Simulation summary

compound & space group & case & experiment & method & remark & result \\
\hline
Pd4PbSnBi2 & Cm, monoclinic & - & - & r2SCAN+rVV10 & - & formation enthalpy -0.33 eV atom⁻¹ \\
Ni (111)/rock salt-structured CaO (110) stack & - & - & - & r2SCAN+rVV10 & - & interfacial distance 2.28 angstrom \\
AgAlTe2 & I-42d & - & - & r2SCAN+rVV10 & - & constant-volume specific heat capacity at 298 K 0.242 J g⁻¹ K⁻¹ \\
Sr6FeRu2O12 & C2/m, monoclinic & - & - & r2SCAN+U & - & formation enthalpy -2.51 eV atom⁻¹ \\
CeVO4Cl & C2/m & - & - & r²SCAN & - & average electron effective mass 21.00 m_0 \\
BaSm2CuO5 & Pnma & - & - & HSEsol & - & formation enthalpy -2.84 eV atom⁻¹ \\
SeS & C2 & - & SeS (phase not stated): density 3.056 g/cm³ (273 K) & r2SCAN+rVV10 & - & energy above hull (E_hull) 56 meV per atom; cohesive energy per atom 2.83 eV atom⁻¹; D_calc 3.39 g/cm3 \\
Pb5S2I6 & C2/m, monoclinic & - & - & DFT-LDA & doubtful: it includes the strain energy of another functional's geometry & formation enthalpy -0.82 eV atom⁻¹ \\
La10Os2I15 & P-1 & - & - & r2SCAN+rVV10 & - & separation of the two highest valence bands in the VBM spin channel 0.07 eV \\
ScZr12In3 & P4/mmm & - & - & r²SCAN & - & V/N 22.6 Å³/atom \\
MgNi4Zn3 & P4/mmm & - & - & r²SCAN & - & interband imaginary permittivity ε″ at 0.5 eV 47; interband imaginary permittivity ε″ at 0.75 eV 29; interband imaginary permittivity ε″ at 1 eV 26; interband imaginary permittivity ε″ at 1.25 eV 24; interband imaginary permittivity ε″ at 1.5 eV 21; interband imaginary permittivity ε″ at 2 eV 13 \\
polar orthorhombic zirconium(IV) oxide & - & +2.4% shear strain between [001] and [010] & unstrained ZrO2 (phase not stated): refractive index 2.1585 (single crystal, at 589.3 nm) & HSE06+BSE & - & refractive index at λ = 589 nm from the Bethe–Salpeter equation 2.346 \\
CaZnAsF & P4/nmm & - & - & PET-OMAD-S (machine-learned potential) & - & V/N 16.9 Å³/atom \\
SrSnV2O8 & C2/c, monoclinic & antisite vanadium on the tin sublattice, in the growth that favours it most & - & r2SCAN with HSE06 band edges & - & defect formation enthalpy with the Fermi energy at midgap 0.29 eV \\
Ag2BeGeO4 & I-4 & - & - & r²SCAN & - & magnetic moment per atom 0.00 μ_B/atom \\
Ti3Ga & Pm-3n & - & - & DFT-LDA & - & formation enthalpy -0.38 eV atom⁻¹ \\
silicon(IV) oxide & Fd-3m, cubic & n-type conduction & - & r2SCAN with spin–orbit coupling & - & peak thermoelectric power factor per relaxation time at room temperature 3.3 ×10¹⁰ W/(m K² s); peak thermoelectric power factor per relaxation time at 600 K 9.1 ×10¹⁰ W/(m K² s); peak thermoelectric power factor per relaxation time at 900 K 17 ×10¹⁰ W/(m K² s) \\
Cu2NiO3 & Pmmn, orthorhombic & - & - & r2SCAN+U & - & bulk modulus B0 127 GPa \\
Ru3Al2Si & Cmmm, orthorhombic & - & - & GGA-PBEsol & - & computed band gap Eg 0.00 eV \\
La3ScO6 & Cmc21, orthorhombic & at 600 K & - & r²SCAN & - & κL along a in a single 100 nm grain 1.4 W/m-K; intragranular κ_lat along the b axis (grain size 100 nm) 1.2 W/m-K; intragranular κ_lat along the c axis (grain size 100 nm) 1.7 W/m-K \\
NbNiAs2 & Pnma, orthorhombic & - & - & r²SCAN & - & energy below which phonons contribute half of the electrical resistivity at 77 K 16 meV \\
monoclinic indium orthotantalate & - & point defect V(Ta) & - & r2SCAN with HSE06 band edges & further charges may be stable & charge-state transition level (-/4-) referenced to the VBM 2.79 eV; charge-state transition level (-/4-) under the CBM 2.51 eV; charge-state transition level (4-/5-) referenced to the VBM 3.03 eV; charge-state transition level (4-/5-) under the CBM 2.27 eV \\
MgCdSi2As4 & I-4 & +1.2% uniaxial strain along [110] & - & HSE & - & computed band gap Eg 1.81 eV \\
InGa2AlSb2As2 & Amm2, orthorhombic & - & - & SCAN & doubtful: it includes the strain energy of another functional's geometry & formation enthalpy -0.25 eV atom⁻¹ \\
IrPTe & P21/c, monoclinic & (001) facet, 12.1 Å film & - & HSE & - & surface ionization potential (IP) 5.10 eV \\
Li2HfO3 & C2/c & Cl on O's site, site 8f at 0.23 0.42 0.51 & - & r2SCAN with HSE06 band edges & - & 300 K emission peak width (FWHM) for capture of a VBM hole by the 0 charge state 0.74 eV \\
Mg2(PO4)(OH)·3H2O & P21/c, monoclinic & - & - & r²SCAN & - & conduction-band density-of-states effective mass 0.49 m_0; conduction band effective density of states Nc at room temperature 8.6e+18 per cm³; CB1–CB2 separation 0.92 eV; effective mass of holes 12 m_0; mdh* 9.6 m_0; effective valence band density of states (300 K) 7.5e+20 per cm³ \\
Sr2BiV3O11 & P-1, triclinic & - & - & r²SCAN & - & elastic modulus c44 25.8 GPa; elastic modulus c55 28.1 GPa; elastic modulus c66 23.1 GPa; elastic modulus c14 1.1 GPa; elastic modulus c15 -3.8 GPa; elastic modulus c16 -1.9 GPa \\
Zr3Nb2PtSn2 & I4/m, tetragonal & - & - & r²SCAN & - & bulk modulus B0 141 GPa \\
La6Ir3Pd & P21/m, monoclinic & - & - & r²SCAN & - & La 5d PDOS per atom integrated over occupied states 2.1; barycentre of the filled part of the La 5d band referenced to the Fermi energy -2.31 eV; La 4f PDOS per atom integrated over occupied states 0.2; barycentre of the filled part of the La 4f band referenced to the Fermi energy -2.32 eV; Ir 5d PDOS per atom integrated over occupied states 8.0; barycentre of the filled part of the Ir 5d band referenced to the Fermi energy -2.72 eV \\
Ba3Eu3Ca2Mg4 & I4/mmm & - & - & GGA-PBEsol & not the ground state & bulk modulus B0 17 GPa \\
Mn3VO8 & Cmc21, orthorhombic & - & - & r2SCAN+U & - & mean Mn on-site force constant 444 N/m; mean V on-site force constant 312 N/m; mean O on-site force constant 235 N/m \\